DFT results

silver tetrafluoroaurate (space group I4/mcm) by DFT-r2SCAN -> elastic constant (C11) 63.9 GPa, elastic constant (C12) 41.5 GPa, elastic constant (C13) 46.1 GPa, elastic constant (C33) 79.7 GPa, elastic constant (C44) 17.8 GPa, elastic constant (C66) 19.2 GPa
Ba$_3$Zr$_2$MoO$_9$ (space group C2/m) by r2SCAN+U -> elastic constant (C46) 22.4 GPa
Ni$_3$Pd$_3$Pt (space group R$\bar{3}$) by DFT-r2SCAN -> elastic constant (C11) 283 GPa, elastic constant (C12) 153 GPa, elastic constant (C13) 136 GPa, elastic constant (C33) 309 GPa, elastic constant (C44) 64.5 GPa, elastic constant (C14) -12.9 GPa
TmMoO4F (space group P21/c) by DFT-r2SCAN -> elastic constant (C46) 4.7 GPa
α-hydrogen iodate by r2SCAN+rVV10 and r2SCAN -> elastic constant (C11) 41.9 GPa, elastic constant (C12) 22.9 GPa, elastic constant (C13) 13.6 GPa, elastic constant (C22) 73.5 GPa, elastic constant (C23) 11.8 GPa, elastic constant (C33) 56.5 GPa
LaRuSn (space group C2/m) by DFT-r2SCAN -> elastic constant (C46) 5.4 GPa
BaH$_4$I$_2$O$_{10}$·2H$_2$O (space group C2/c) by DFT-r2SCAN -> elastic constant (C11) 76.4 GPa, elastic constant (C12) 29.8 GPa, elastic constant (C13) 23.5 GPa, elastic constant (C22) 65.2 GPa, elastic constant (C23) 37.4 GPa, elastic constant (C33) 64.7 GPa
KAl9O14 (space group P21/c) by DFT-r2SCAN -> elastic constant (C11) 253 GPa, elastic constant (C12) 99.5 GPa, elastic constant (C13) 117 GPa, elastic constant (C22) 247 GPa, elastic constant (C23) 127 GPa, elastic constant (C33) 322 GPa
Ba$_3$In$_4$Sn$_2$ (space group C2/m) by DFT-r2SCAN -> elastic constant (C11) 56.4 GPa, elastic constant (C12) 23.5 GPa, elastic constant (C13) 13.5 GPa, elastic constant (C22) 80.2 GPa, elastic constant (C23) 18.9 GPa, elastic constant (C33) 73.3 GPa
Ca$_2$Au$_6$Si$_3$ (space group P$\bar{6}$2m) by DFT-r2SCAN -> elastic constant (C11) 146 GPa, elastic constant (C12) 87.3 GPa, elastic constant (C13) 58.2 GPa, elastic constant (C33) 142 GPa, elastic constant (C44) 20.8 GPa
Cr$_3$W(PO$_4$)$_6$ (space group P1) by r2SCAN+U -> elastic constant (C11) 131 GPa, elastic constant (C12) 12.9 GPa, elastic constant (C13) 44.1 GPa, elastic constant (C22) 131 GPa, elastic constant (C23) 40.8 GPa, elastic constant (C33) 95.0 GPa
Na$_2$MnF$_5$ (space group P2$_1$/c) by r2SCAN+U -> elastic constant (C46) -3.0 GPa
La$_2$Y$_3$In (space group Cmmm) by DFT-r2SCAN -> elastic constant (C44) 38.2 GPa, elastic constant (C55) 32.7 GPa, elastic constant (C66) 11.3 GPa
WFe4Pt5 (space group P4/mmm) by DFT-r2SCAN -> elastic constant (C11) 447 GPa, elastic constant (C12) 84.0 GPa, elastic constant (C13) 168 GPa, elastic constant (C33) 344 GPa, elastic constant (C44) 113 GPa, elastic constant (C66) 59.9 GPa
TiNi$_4$Zn (space group F$\bar{4}$3m) by DFT-r2SCAN -> elastic constant (C11) 282 GPa, elastic constant (C12) 152 GPa, elastic constant (C44) 106 GPa
K$_5$Pb$_{24}$ (space group I$\bar{4}$3m) by DFT-r2SCAN -> elastic constant (C11) 51.1 GPa, elastic constant (C12) 22.2 GPa, elastic constant (C44) 5.8 GPa
SrAl$_2$Si$_2$ (space group Pnma) by DFT-r2SCAN -> elastic constant (C44) 24.3 GPa, elastic constant (C55) 32.3 GPa, elastic constant (C66) 36.5 GPa
Sc$_6$As$_2$Te$_3$Se (space group C2/m) by DFT-r2SCAN -> elastic constant (C44) 72.1 GPa, elastic constant (C55) 44.3 GPa, elastic constant (C66) 38.6 GPa, elastic constant (C15) 14.0 GPa, elastic constant (C25) -8.6 GPa, elastic constant (C35) -7.4 GPa
C14H12CuN2O8S2 (space group P-1) by r2SCAN+rVV10 -> elastic constant (C11) 25.3 GPa, elastic constant (C12) 16.5 GPa, elastic constant (C13) 14.3 GPa, elastic constant (C22) 48.6 GPa, elastic constant (C23) 12.8 GPa, elastic constant (C33) 22.1 GPa
NaFe$_2$(HPO$_4$)(PO$_4$) (space group P$\bar{1}$) by r2SCAN+U -> elastic constant (C44) 17.4 GPa, elastic constant (C55) 12.9 GPa, elastic constant (C66) 12.2 GPa, elastic constant (C14) 6.6 GPa, elastic constant (C15) -5.8 GPa, elastic constant (C16) -1.7 GPa
LuRuGe (space group Pnma) by DFT-r2SCAN -> elastic constant (C44) 54.5 GPa, elastic constant (C55) 46.8 GPa, elastic constant (C66) 65.4 GPa
Sc$_4$NiAg$_3$ (space group P4/mmm) by DFT-r2SCAN -> elastic constant (C11) 133 GPa, elastic constant (C12) 68.8 GPa, elastic constant (C13) 82.7 GPa, elastic constant (C33) 118 GPa, elastic constant (C44) 45.3 GPa, elastic constant (C66) 37.7 GPa
Ni$_5$B$_2$ (space group C2/c) by DFT-r2SCAN -> elastic constant (C11) 377 GPa, elastic constant (C12) 195 GPa, elastic constant (C13) 181 GPa, elastic constant (C22) 305 GPa, elastic constant (C23) 231 GPa, elastic constant (C33) 350 GPa
Ba$_3$Pd$_4$Ag$_2$ (space group C2/m) by DFT-r2SCAN -> elastic constant (C44) 19.2 GPa, elastic constant (C55) 16.6 GPa, elastic constant (C66) 13.6 GPa, elastic constant (C15) -9.8 GPa, elastic constant (C25) 7.4 GPa, elastic constant (C35) 7.8 GPa
Sr$_3$Ag$_2$Ge$_4$ (space group C2/m) by DFT-r2SCAN -> elastic constant (C46) -5.3 GPa
Hf2MoMn3 (space group R-3m) by DFT-r2SCAN -> elastic constant (C11) 267 GPa, elastic constant (C12) 78.7 GPa, elastic constant (C13) 96.7 GPa, elastic constant (C33) 307 GPa, elastic constant (C44) 64.4 GPa, elastic constant (C14) 0.3 GPa
MgCuZn (space group Imma) by DFT-r2SCAN -> elastic constant (C11) 174 GPa, elastic constant (C12) 39.7 GPa, elastic constant (C13) 63.0 GPa, elastic constant (C22) 180 GPa, elastic constant (C23) 55.3 GPa, elastic constant (C33) 161 GPa
LaRhAsN (space group P4/nmm) by DFT-r2SCAN -> elastic constant (C11) 197 GPa, elastic constant (C12) 99.7 GPa, elastic constant (C13) 113 GPa, elastic constant (C33) 286 GPa, elastic constant (C44) 79.2 GPa, elastic constant (C66) 80.0 GPa
Sr2NiRhO6 (space group P21/c) by r2SCAN+U -> elastic constant (C46) -3.1 GPa
CaCuP2O7 (space group P-1) by DFT-r2SCAN -> elastic constant (C11) 148 GPa, elastic constant (C12) 44.3 GPa, elastic constant (C13) 61.4 GPa, elastic constant (C22) 183 GPa, elastic constant (C23) 17.6 GPa, elastic constant (C33) 75.9 GPa
C4H14N2O11S2U (space group C2/c) by r2SCAN+rVV10 -> elastic constant (C46) -6.0 GPa
Ca$_5$PtAu$_4$ (space group P4/mmm) by DFT-r2SCAN -> elastic constant (C11) 92.3 GPa, elastic constant (C12) 41.4 GPa, elastic constant (C13) 45.3 GPa, elastic constant (C33) 83.8 GPa, elastic constant (C44) 27.6 GPa, elastic constant (C66) 26.7 GPa